Simulation summary

formula & space group & system & method & remark & result \\
\hline
V2IBr3 & C2/m & - & r²SCAN+U+rVV10 & - & nearest-neighbour V–Br distance 2.63 Å; nearest-neighbour V–I distance 2.82 Å \\
ilmenite AgSbO3 & R-3 & electrons & HSE06 + spin-orbit coupling & - & absolute Seebeck coefficient S(T = 900 K) at doping level N = 1e+18 cm⁻³ -474 μV K⁻¹; absolute Seebeck coefficient S(T = 900 K) at doping level N = 1e+19 cm⁻³ -279 μV K⁻¹; absolute Seebeck coefficient S(T = 900 K) at doping level N = 1e+20 cm⁻³ -111 μV K⁻¹ \\
NaCa3PtO6 & R-3c & - & r2SCAN & - & calculated Eg (insulating spin channel) 3.08 eV \\
amorphous Co90Hf10 alloy & - & - & r2SCAN & a learned potential made the glass & density (d) 9.916 g cm⁻³; formation energy per atom (E_form) 0.013 eV atom⁻¹ \\